With HSE06, we obtain for Ti₂TaNbNi₂Si₁₀ [I4/mmm] a density of states within about 0.4 eV of the Fermi energy of 0.281 states/eV per atom.
Calculations on YMgGaSn [Pmmm] with r²SCAN yield a ħω_p (intraband, unscreened) of 5.90 eV, a minimum unscreened ħω_p over polarizations of 5.75 eV, a lowest plasmon energy ħω_pl of 13.68 eV, a −ε1/ε2 at 633 nm of 0.43, a solar absorptance αs (opaque) of 33 % and a daylight transmittance of a 10 nm film of 21 %.
Calculations on NbNOF₆ [R3] with the Bethe-Salpeter equation for an X-ray absorption spectrum (on r2SCAN's bands) yield a BSE absorption cross-section at the first O K-edge peak of 10.48 Mb.
With r²SCAN, we obtain for YScIr [C2/m] a closest Sc–Ir contact distance of 2.69 Å and a closest Y–Ir contact distance of 2.89 Å.
Calculations on Zn₈SSe₂Te₅ [Pmm2] with HSE06 yield a volume of 26 Å3/atom.
With phonons alone in r2SCAN, at 300 K, we obtain for Sr₄Zn [I4/mmm] an electron λ_mfp (300 K, r2SCAN, any SOC correction applied) of 11.5 nm and a ρph(300 K) from r2SCAN with any SOC correction of 27.50 micro-ohm cm.
With Boltzmann equation in the hybrid HSE06, we obtain for SnW2O8 [P2/c] a κC/(κP + κC) at room temperature (phonon BTE, HSE06) of 3.59 %, a κL anisotropy (max/min) at room temperature from the HSE06 phonon BTE of 1.39, a lowest principal lattice thermal conductivity κ_lat at room temperature with the HSE06 hybrid functional of 7.70 W/m·K, an avg. phonon linewidth/frequency (300 K, BTE, HSE06) of 1.40 % and a HSE06-BTE ⟨κl⟩ at room temperature of 8.90 W/m·K.
With r²SCAN, we obtain for DyOs₂ [P6₃/mmc] a ħω_p (intraband, unscreened) of 4.05 eV, a minimum unscreened ħω_p over polarizations of 3.83 eV, a lowest plasmon energy ħω_pl of 8.76 eV, a −ε1/ε2 at 633 nm of 0.06, a solar absorptance αs (opaque) of 37 % and a daylight transmittance of a 10 nm film of 16 %.